Simulation summary

| crystal | symmetry | theory | remark | lowest q = 0 optical phonon frequency ν_opt (minus sign if imaginary) [1/cm] |
|---|---|---|---|---|
| ordered AlSb0.5As0.5 | #123 | GGA-PBEsol | doubtful | -49.41 |